MgZnS2 (Pmn21) was studied in r2SCAN+rVV10, harmonic, where its max. phonon freq. (r2SCAN) equals 416 cm^-1, its r2SCAN phonon entropy Sph(298 K) equals 108.8 J/(mol K), its largest imaginary phonon frequency (r2SCAN, given as negative, 0 if none) equals 0 cm^-1, its single-axis r.m.s. atomic displacement √⟨u²⟩ of Zn at T = 0 K (r2SCAN with van der Waals correction) equals 0.04817 Å, its average vibrational frequency of Zn (r2SCAN) equals 147 cm^-1 and its zinc mean force constant ⟨F⟩ calculated with r2SCAN equals 109 N/m.
Within r2SCAN+rVV10, harmonic, cubic Ga4Sb3As (P-43m, no. 215) is found to have a max. phonon freq. (r2SCAN) of 245 cm^-1, a r2SCAN phonon entropy Sph(298 K) of 292.0 J/(mol K), a largest imaginary phonon frequency (r2SCAN, given as negative, 0 if none) of 0 cm^-1, an RMS displacement of Sb along one axis at 0 K (r2SCAN) of 0.038 Å, an average vibrational frequency of Sb (r2SCAN) of 133 cm^-1 and an antimony mean force constant ⟨F⟩ calculated with r2SCAN of 161 N/m.
Within r2SCAN+rVV10, harmonic, cubic PdSbAs (P2_13, no. 198) is found to have a max. phonon freq. (r2SCAN) of 234 cm^-1, a r2SCAN phonon entropy Sph(298 K) of 102.6 J/(mol K), a largest imaginary phonon frequency (r2SCAN, given as negative, 0 if none) of 0 cm^-1, an RMS displacement of Sb along one axis at 0 K (r2SCAN) of 0.0346 Å, an average vibrational frequency of Sb (r2SCAN) of 138 cm^-1 and an antimony mean force constant ⟨F⟩ calculated with r2SCAN of 157 N/m.
Within r2SCAN+rVV10, harmonic, monoclinic K2TeSe3 (P2_1/c, no. 14) is found to have a max. phonon freq. (r2SCAN) of 243 cm^-1, a r2SCAN phonon entropy Sph(298 K) of 271.2 J/(mol K), a largest imaginary phonon frequency (r2SCAN, given as negative, 0 if none) of 0 cm^-1, an average vibrational frequency of Te (r2SCAN) of 124 cm^-1 and a tellurium mean force constant ⟨F⟩ calculated with r2SCAN of 177 N/m.